{"formula": "PbGeTeO6", "sg": "No. 149", "xc": "r2SCAN+rVV10", "bulk modulus [GPa]": 120}